Computed values

Task: estimate the r²SCAN+rVV10 result for P21/c ZrO2(110) on Fm-3m TiN(100) (remark: an idealized interface; this method failed its lab check).
Answer: inverse interface capacitance with frozen ions -0.4 m²/F and added equivalent oxide thickness with frozen ions -0.1 Å